Calculated properties

r²SCAN run on Co7Nb6 μ phase, at a temperature of 300 K finished: frequency below which heat is carried (50%) = 79 cm-1, frequency below which heat is carried (90%) = 191 cm-1
r²SCAN run on copper germanate (space group P2_1/c, #14), at a temperature of 300 K finished: frequency below which heat is carried (50%) = 80 cm-1, frequency below which heat is carried (90%) = 212 cm-1
r²SCAN run on Nd3WO9B (space group P6_3, #173), at a temperature of 300 K finished: frequency below which heat is carried (50%) = 47 cm-1, frequency below which heat is carried (90%) = 130 cm-1
r2SCAN+U run on CrCaF4 (space group I4/mcm, #140), at a temperature of 300 K finished: frequency below which heat is carried (50%) = 67 cm-1, frequency below which heat is carried (90%) = 232 cm-1
r²SCAN run on yttrium sulfide (space group Pnma, #62), at a temperature of 600 K finished: frequency below which heat is carried (50%) = 65 cm-1, frequency below which heat is carried (90%) = 156 cm-1
r2SCAN+rVV10 run on TaCs3S4 (space group Pnma, #62), at a temperature of 300 K finished: frequency below which heat is carried (50%) = 22 cm-1, frequency below which heat is carried (90%) = 71 cm-1
r2SCAN+U run on CrVO3 (space group R3c), at 600 K finished: frequency below which heat is carried (50%) = 119 cm-1, frequency below which heat is carried (90%) = 277 cm-1
r²SCAN run on yttrium oxycyanamide (space group P6_3/mmc, #194), at a temperature of 300 K finished: frequency below which heat is carried (50%) = 97 cm-1, frequency below which heat is carried (90%) = 193 cm-1
r2SCAN+U run on (VO)2P2O7 (space group Pbcn), at 600 K finished: frequency below which heat is carried (50%) = 71 cm-1, frequency below which heat is carried (90%) = 361 cm-1
r²SCAN run on C15 Cr2Ta, at a temperature of 600 K finished: frequency below which heat is carried (50%) = 68 cm-1, frequency below which heat is carried (90%) = 279 cm-1
r²SCAN run on BeAs2 (space group P21/c), at 600 K finished: frequency below which heat is carried (50%) = 57 cm-1, frequency below which heat is carried (90%) = 124 cm-1
r2SCAN+U+rVV10 run on CdI2-type vanadium diiodide, at a temperature of 600 K finished: frequency below which heat is carried (50%) = 51 cm-1, frequency below which heat is carried (90%) = 76 cm-1